Task: estimate the HSE06 result for the (110) surface of clinoenstatite (MgSiO3) in P21/c (ending in 2 O over 2 Mg, from the bulk band edges).
Answer: E_vac − E_VBM 8.75 eV

Task: estimate the r²SCAN result for PrMoN3 in I41 (remark: 4f moments left out).
Answer: net magnetic moment μ 0.00 μB/atom

Q: What does r²SCAN give for tetragonal scheelite NbLuO4 (remark: without LO-TO splitting)?
A: The top zone-centre optical mode is 799 cm^-1.

Task: estimate the r²SCAN result for MnP-type MoAs in Pnma.
Answer: resistivity temperature coefficient α at room temperature 0.37 % per K, resistivity ρ at T = 77 K 8.4 uOhm cm, 300 K resistivity of a 8 nm line along the most conductive of the three axes 63 uOhm cm, current-weighted electron mean free path at room temperature 3.7 nm, Drude momentum relaxation time at room temperature 9.3 fs and Wiedemann–Franz estimate of κe at room temperature 13 W/m-K

Task: estimate the r²SCAN+rVV10 result for C22H24O6S2 in P-1.
Answer: volume 9.0 Å³ per atom

Task: estimate the r²SCAN result for ZrGeTe in P4/nmm.
Answer: mass per unit volume 6.76 g/cm3, signed distance to the hull of all other phases (positive above) -49 meV per atom, cohesive energy per atom 4.84 eV atom⁻¹ and DOS at EF 0.22 per eV per atom
Measurements on it find a density of 7.51 g/cm³ (tetragonal, directly measured, not X-ray).

Task: estimate the r²SCAN+rVV10 result for Zr4InTe8 in R-3m.
Answer: free-carrier plasma frequency 2.01 eV, Fermi velocity vF (rms) 3.74 ×10⁵ m/s, electrical resistivity times electron MFP 47.9 ×10⁻¹⁶ Ω m², lowest Drude plasma frequency 0.84 eV, largest principal plasma frequency 2.39 eV and product of resistivity and electron mean free path along the most favourable axis 34.4 ×10⁻¹⁶ Ω m²

Task: estimate the r²SCAN+U result for post-perovskite Fe2O3 in Cmcm.
Answer: E above hull 176 meV per atom and mass per unit volume 5.55 g/cm3
In the lab, Fe2O3 (rhombohedral, R-3c) shows a density of 5.2749 g/cm³ (300 K).

Task: estimate the r²SCAN result for PtCoMoV in Pmmm.
Answer: V 3d partial density of states at the Fermi level per eV per V atom 0.71, Mo 4d partial density of states at the Fermi level per eV per Mo atom 0.61, Co 3d partial density of states at the Fermi level per eV per Co atom 0.44 and Pt 5d partial density of states at the Fermi level per eV per Pt atom 0.20

Task: estimate the r²SCAN+rVV10 result for a Nb(110)/WSi2(001) junction, coincidence cell 2.
Answer: W_sep 4.47 J/m^2, shortest nearest-neighbour distance across the interface 2.45 Å and contact potential difference 0.0868 eV

Task: estimate the HSE06 result for sulfur incorporated on the oxygen sublattice (S_O) in Li2PtI6O18 in P3 (3d position, fractional coordinates 0.53, 0.39, 0.32).
Answer: ε(+/2+) − Ev 1.58 eV, Ec − ε(+/2+) 1.96 eV, ε(0/+) − Ev 1.73 eV and Ec − ε(0/+) 1.81 eV

Q: What does r²SCAN+rVV10 give for NiO12S2 in P-1?
A: The volume is 13.0 Å³ per atom.

Task: estimate the r²SCAN+rVV10 result for amorphous Y38Al34Hf28 oxynitride with 44% N (remark: a learned potential made the glass).
Answer: harmonic phonon specific heat at 100 K 0.151 J g⁻¹ K⁻¹, harmonic phonon specific heat at 150 K 0.231 J g⁻¹ K⁻¹, harmonic phonon specific heat at 200 K 0.295 J g⁻¹ K⁻¹, harmonic phonon specific heat at 250 K 0.344 J g⁻¹ K⁻¹, harmonic phonon specific heat at room temperature 0.381 J g⁻¹ K⁻¹ and harmonic phonon specific heat at 400 K 0.428 J g⁻¹ K⁻¹

Q: What does SOGGA give for arsenic incorporated on the tellurium sublattice (As_Te) in PdTe in R-3m (on 1 of 14 sublattice sites) (remark: doubtful: it includes the strain energy of another functional's geometry)?
A: The energy of substitution is 0.49 eV.

Task: estimate the vdW-DF2 result for Sc2CF2 in R-3m (remark: without LO-TO splitting).
Answer: top zone-centre optical mode 630 cm^-1

Q: What does LDA give for Y3SbSe2 in Immm?
A: The computed E_gap is 0.00 eV.

Q: What does r²SCAN give for NiMgCa2Sr in P4/mmm?
A: The logarithmic derivative of the magnetic moment with respect to volume is 0.49 and the bulk modulus is 27.5 GPa.

Q: What does HSE06 give for InGaBi2 in C2/m?
A: The computed band gap in the presence of spin-orbit coupling is 0.00 eV.

Task: estimate the r²SCAN with HSE06 band edges result for an oxygen vacancy (V_O) in monoclinic TaLaO4 (on the 4e position, fractional coordinates 0.16, -0.01, 0.14) (remark: further charges may be stable).
Answer: ε(+/2+) − Ev 3.97 eV, Ec − ε(+/2+) 1.06 eV, ε(0/+) − Ev 4.30 eV and Ec − ε(0/+) 0.73 eV

Q: What does r²SCAN give for Ni2VTi3 in Pmma?
A: The Ti 3d orbital occupancy per atom is 3.0, the band center ε_3d − EF of occupied Ti states is -1.87 eV, the V 3d orbital occupancy per atom is 4.0, the band center ε_3d − EF of occupied V states is -1.41 eV, the Ni 3d orbital occupancy per atom is 8.8 and the band center ε_3d − EF of occupied Ni states is -2.53 eV.

Q: What does r²SCAN+rVV10 give for Bi3S4 in C2/m?
A: The elastic stiffness C44 is 6.0 GPa, the elastic stiffness C55 is 11.9 GPa, the elastic stiffness C66 is 5.4 GPa, the elastic stiffness C15 is -4.9 GPa, the elastic stiffness C25 is -1.5 GPa and the elastic stiffness C35 is 1.4 GPa.

Task: estimate the r²SCAN result for CoLaC2 in Amm2.
Answer: K0 155 GPa

Task: estimate the AM05 result for boron incorporated on the carbon sublattice (B_C) in AuTi3C in Pm-3m (on 1 of 8 sublattice sites).
Answer: average DOS within approximately ±0.4 eV of the Fermi level 0.712 states/eV per atom

Task: estimate the BLYP result for ZnCaOS in P63mc.
Answer: formation energy from the elements -1.99 eV atom⁻¹